DFT results

TmRu2 (P63/mmc) by anisotropic Eliashberg theory in PBEsol -> superconducting transition temperature from anisotropic Eliashberg theory 6.9 K